Within r²SCAN, BaAl4O7 in C2/c is found to have a frequency of the highest phonon mode of 1019 cm^-1, a maximum longitudinal phonon frequency at the Gamma point of 1019 cm^-1, a first moment of the normalized phonon density of states of 451 cm^-1, a Debye characteristic temperature from the first moment of the phonon spectrum of 866 K, a maximum phonon gap of 0 cm^-1 and a zero-point vibrational energy (ZPVE) of 83.9 meV atom⁻¹. KNaEuTaO5 in P4/nmm was studied in r²SCAN, where its frequency of the highest phonon mode equals 845 cm^-1, its maximum longitudinal phonon frequency at the Gamma point equals 841 cm^-1, its first moment of the normalized phonon density of states equals 305 cm^-1, its Debye characteristic temperature from the first moment of the phonon spectrum equals 585 K, its maximum phonon gap equals 45 cm^-1 and its zero-point vibrational energy (ZPVE) equals 56.7 meV atom⁻¹. Within r²SCAN, Ag2CdSiTeS3 in Cm is found to have a frequency of the highest phonon mode of 523 cm^-1, a maximum longitudinal phonon frequency at the Gamma point of 523 cm^-1, a first moment of the normalized phonon density of states of 182 cm^-1, a Debye characteristic temperature from the first moment of the phonon spectrum of 349 K, a maximum phonon gap of 95 cm^-1 and a zero-point vibrational energy (ZPVE) of 33.8 meV atom⁻¹. Within r²SCAN, Ba3TiIr2O9 in P63/mmc (remark: may be too low, without LO-TO splitting) is found to have a frequency of the highest phonon mode of 755 cm^-1. Within r²SCAN, NaSr2PuO6 in P21/c is found to have a frequency of the highest phonon mode of 705 cm^-1, a first moment of the normalized phonon density of states of 290 cm^-1, a Debye characteristic temperature from the first moment of the phonon spectrum of 555 K, a maximum phonon gap of 31 cm^-1, a zero-point vibrational energy (ZPVE) of 53.8 meV atom⁻¹ and a constant-volume specific heat capacity at 298 K of 0.383 kJ/(kg K). Ba2Cu2HfS5 in C2/m was studied in r²SCAN, where its frequency of the highest phonon mode equals 339 cm^-1, its maximum longitudinal phonon frequency at the Gamma point equals 337 cm^-1, its first moment of the normalized phonon density of states equals 170 cm^-1, its Debye characteristic temperature from the first moment of the phonon spectrum equals 326 K, its maximum phonon gap equals 9 cm^-1 and its zero-point vibrational energy (ZPVE) equals 31.6 meV atom⁻¹. Er3Cu4Si4 in Immm was studied in r²SCAN, where its frequency of the highest phonon mode equals 407 cm^-1, its first moment of the normalized phonon density of states equals 192 cm^-1, its Debye characteristic temperature from the first moment of the phonon spectrum equals 368 K, its maximum phonon gap equals 47 cm^-1, its zero-point vibrational energy (ZPVE) equals 35.7 meV atom⁻¹ and its constant-volume specific heat capacity at 298 K equals 0.290 kJ/(kg K). LaCoAl4 in Pmma was studied in r²SCAN, where its frequency of the highest phonon mode equals 454 cm^-1, its first moment of the normalized phonon density of states equals 229 cm^-1, its Debye characteristic temperature from the first moment of the phonon spectrum equals 439 K, its maximum phonon gap equals 75 cm^-1, its zero-point vibrational energy (ZPVE) equals 42.5 meV atom⁻¹ and its constant-volume specific heat capacity at 298 K equals 0.437 kJ/(kg K). Zn2SnS4 in I-42m was studied in r²SCAN, where its frequency of the highest phonon mode equals 375 cm^-1, its maximum longitudinal phonon frequency at the Gamma point equals 375 cm^-1, its first moment of the normalized phonon density of states equals 209 cm^-1, its Debye characteristic temperature from the first moment of the phonon spectrum equals 400 K, its maximum phonon gap equals 44 cm^-1 and its zero-point vibrational energy (ZPVE) equals 38.8 meV atom⁻¹. Pd2OF2 in I41/amd was studied in r²SCAN, where its frequency of the highest phonon mode equals 703 cm^-1 and its maximum longitudinal phonon frequency at the Gamma point equals 703 cm^-1. Within r²SCAN+U, Rb2CoO3 in Cmce is found to have a frequency of the highest phonon mode of 744 cm^-1, a first moment of the normalized phonon density of states of 256 cm^-1, a Debye characteristic temperature from the first moment of the phonon spectrum of 492 K, a maximum phonon gap of 241 cm^-1, a zero-point vibrational energy (ZPVE) of 47.7 meV atom⁻¹ and a constant-volume specific heat capacity at 298 K of 0.456 kJ/(kg K). CrN in Cmcm was studied in r²SCAN, where its frequency of the highest phonon mode equals 691 cm^-1, its first moment of the normalized phonon density of states equals 423 cm^-1, its Debye characteristic temperature from the first moment of the phonon spectrum equals 812 K, its maximum phonon gap equals 0 cm^-1, its zero-point vibrational energy (ZPVE) equals 78.7 meV atom⁻¹ and its constant-volume specific heat capacity at 298 K equals 0.533 kJ/(kg K). Within r²SCAN+rVV10, BaMg2Bi2 in P-3m1 is found to have a frequency of the highest phonon mode of 254 cm^-1, a maximum longitudinal phonon frequency at the Gamma point of 246 cm^-1, a first moment of the normalized phonon density of states of 124 cm^-1, a Debye characteristic temperature from the first moment of the phonon spectrum of 239 K, a maximum phonon gap of 59 cm^-1 and a zero-point vibrational energy (ZPVE) of 23.1 meV atom⁻¹. Within r²SCAN+rVV10, CoInTiS3 in P21/m is found to have a frequency of the highest phonon mode of 393 cm^-1, a maximum longitudinal phonon frequency at the Gamma point of 392 cm^-1, a first moment of the normalized phonon density of states of 203 cm^-1, a Debye characteristic temperature from the first moment of the phonon spectrum of 390 K, a maximum phonon gap of 0 cm^-1 and a zero-point vibrational energy (ZPVE) of 37.8 meV atom⁻¹. SrCaMnGaO5 in C2 was studied in r²SCAN+U, where its frequency of the highest phonon mode equals 772 cm^-1, its first moment of the normalized phonon density of states equals 324 cm^-1, its Debye characteristic temperature from the first moment of the phonon spectrum equals 622 K, its maximum phonon gap equals 14 cm^-1, its zero-point vibrational energy (ZPVE) equals 60.3 meV atom⁻¹ and its constant-volume specific heat capacity at 298 K equals 0.539 kJ/(kg K). Within r²SCAN, beta-MoB2 is found to have a frequency of the highest phonon mode of 935 cm^-1, a first moment of the normalized phonon density of states of 494 cm^-1, a Debye characteristic temperature from the first moment of the phonon spectrum of 947 K, a maximum phonon gap of 92 cm^-1, a zero-point vibrational energy (ZPVE) of 91.8 meV atom⁻¹ and a constant-volume specific heat capacity at 298 K of 0.404 kJ/(kg K). Measurements on MoB2 (phase not stated) find a Debye temperature of 534 K (calorimetric, low-temperature heat capacity). BaGeSe3 in Cmce was studied in r²SCAN+rVV10, where its frequency of the highest phonon mode equals 326 cm^-1, its maximum longitudinal phonon frequency at the Gamma point equals 326 cm^-1, its first moment of the normalized phonon density of states equals 131 cm^-1, its Debye characteristic temperature from the first moment of the phonon spectrum equals 252 K, its maximum phonon gap equals 44 cm^-1 and its zero-point vibrational energy (ZPVE) equals 24.4 meV atom⁻¹.